Calculated properties

Calculations on Sr5Br8Cl2 in P4/n, #85 (T = 300 K) with r²SCAN+rVV10 yield a median free path (heat carriers) of 14 nm, a median speed (heat carriers) of 1.7 km/s and a median lifetime (heat carriers) of 6.7 ps.
Calculations on EuCrTeO6 in P-31c, #163 (T = 300 K) with DFT-r2SCAN yield a median free path (heat carriers) of 34 nm, a median speed (heat carriers) of 2.6 km/s and a median lifetime (heat carriers) of 12 ps.
Calculations on MgCr2O4 in Cmcm, #63 (T = 600 K) with r²SCAN+U yield a median free path (heat carriers) of 12 nm, a median speed (heat carriers) of 4.5 km/s and a median lifetime (heat carriers) of 2.1 ps.
With DFT-r2SCAN, we obtain for K2MoO2(P2O7) in C2/c, #15 (T = 300 K) a median free path (heat carriers) of 9.2 nm, a median speed (heat carriers) of 1.9 km/s and a median lifetime (heat carriers) of 3.4 ps.
With DFT-r2SCAN, we obtain for orthorhombic CaHfO3 in Pnma, #62 (T = 300 K) a median free path (heat carriers) of 30 nm, a median speed (heat carriers) of 3.1 km/s and a median lifetime (heat carriers) of 9.4 ps.
With DFT-r2SCAN, we obtain for NdAlO3 in R-3c, #167 (T = 600 K) a median free path (heat carriers) of 1.6 nm, a median speed (heat carriers) of 3.4 km/s and a median lifetime (heat carriers) of 0.48 ps.
Calculations on Dy3CuSiS7 in P63, #173 (T = 300 K) with DFT-r2SCAN yield a median free path (heat carriers) of 56 nm, a median speed (heat carriers) of 2.4 km/s and a median lifetime (heat carriers) of 16 ps.
Calculations on Ba3Mn2ScO9 in P63/mmc, #194 (T = 300 K) with r²SCAN+U yield a median free path (heat carriers) of 46 nm, a median speed (heat carriers) of 3.1 km/s and a median lifetime (heat carriers) of 13 ps.
With DFT-r2SCAN, we obtain for NbNiGa in F-43m, #216 (T = 300 K) a median free path (heat carriers) of 56 nm, a median speed (heat carriers) of 3.2 km/s and a median lifetime (heat carriers) of 15 ps.
Calculations on LaOI in P4/nmm, #129 (T = 300 K) with r²SCAN+rVV10 yield a median free path (heat carriers) of 32 nm, a median speed (heat carriers) of 2.1 km/s and a median lifetime (heat carriers) of 15 ps.
With DFT-r2SCAN, we obtain for BiTaO4 in P-1, #2 (T = 300 K) a median free path (heat carriers) of 7.3 nm, a median speed (heat carriers) of 2.0 km/s and a median lifetime (heat carriers) of 4.3 ps.
With r²SCAN+U, we obtain for AgNiGaF6 in P-31c, #163 (T = 300 K) a median free path (heat carriers) of 7.4 nm, a median speed (heat carriers) of 1.8 km/s and a median lifetime (heat carriers) of 4.1 ps.